{"formula": "CaCrTeO6", "sg": "P-31c, No. 163", "xc": "r²SCAN", "isochoric heat capacity (50 K) [J/(mol K)]": 19.8, "isochoric heat capacity (100 K) [J/(mol K)]": 59.4, "isochoric heat capacity (200 K) [J/(mol K)]": 123.3, "isochoric heat capacity (298 K) [J/(mol K)]": 162.9, "isochoric heat capacity (600 K) [J/(mol K)]": 205.2, "isochoric heat capacity (1000 K) [J/(mol K)]": 216.9}
{"formula": "VMoTaO6", "sg": "P4_2nm, No. 102", "xc": "PBEsol+DMFT", "remark": "not the ground state", "electronic heat capacity coefficient γ [mJ/(mol K²)]": 18.504}